Calculated properties

ordered ScHf$_{1.5}$Ti$_{0.5}$N$_{3}$ (No. 12) was studied in r2SCAN meta-GGA, where its elastic constant C$_{11}$ equals 508 GPa, its elastic constant C$_{12}$ equals 116 GPa, its elastic constant C$_{13}$ equals 116 GPa, its elastic constant C$_{22}$ equals 498 GPa, its elastic constant C$_{23}$ equals 148 GPa and its elastic constant C$_{33}$ equals 488 GPa.
Within HSE06 hybrid DFT, H$_{6}$NO$_{3}$P (No. 14) is found to have a theoretical band-gap energy of 8.4 eV.
Within r2SCAN meta-GGA, ordered Na$_{1.5}$Li$_{0.5}$BF$_{5}$ (No. 12) is found to have a highest zone-center phonon frequency of the computed cell of 1089 cm-1.
Within r2SCAN+rVV10 with HSE06 band edges, a hydrogen interstitial in ordered W$_{0.5}$Mo$_{0.5}$Se$_{2}$ (No. 35) (remark: further charges may be stable) is found to have a photoluminescence linewidth at room temperature for recombination of a valence-band hole with the defect in charge state 0 of 0.22 eV.